Calculated properties

- A15 V₃Ge (Pm-3n): r²SCAN with spin–orbit coupling orbital moments (spins along a, V) -0.003 μB